Calculated properties

Q: What does DFT-r2SCAN give for RbLiHfO3 [Cmcm]?
A: The binding energy per atom relative to free atoms (SOC included) is 5.64 eV/atom.

Task: estimate the DFT-r2SCAN result for Ni3GeAs [Pmmn].
Answer: Re(ε) at 633 nm -2.9 and Im(ε) at 633 nm 14